Calculated properties

Tl2Ca3O6 [C2, no. 5] was studied in r2SCAN, where its mass per unit volume equals 6.32 g/cm3, its E_hull (compound itself excluded from the hull) equals 46 meV/atom and its cohesive energy equals 4.58 eV atom⁻¹.

Within r2SCAN+U+rVV10, Tl3MoCl5 [Pc] is found to have a mass per unit volume of 5.74 g/cm3 and an E_hull (compound itself excluded from the hull) of 62 meV/atom.